When TiSiO$_{4}$ (space group Cmmm) is calculated with PBEsol, the cell volume V (12 atoms) is 109.4 Å³. When pyrite-type SiP$_{2}$ is calculated with r2SCAN, the unit cell volume (12 atoms) is 187.8 Å³. When CsCo2As2 (space group I4/mmm) is calculated with r2SCAN, the unit-cell volume (10 atoms) is 214.7 Å³. We ran AM05 on RuV (space group P4/nmm) and found that its volume of the conventional unit cell is 52.49 Å³ and its number of formula units Z is 2. When NbTi (space group P2$_{1}$/m) is calculated with r2SCAN, the cell volume is 210.8 Å³ and the number of atoms in the cell is 12. When CrLiS$_{2}$ (space group C2/m) is calculated with PBEsol, the unit cell volume (8 atoms) is 119.3 Å³. We ran r2SCAN on Ca3PBrCl2 (space group P4/mmm) and found that its unit cell volume (Z = 1) is 189.6 Å³. When CuAlF4 (space group I-4) is calculated with PBEsol, the unit cell volume is 248.0 Å³ and the number of atoms in the cell is 12.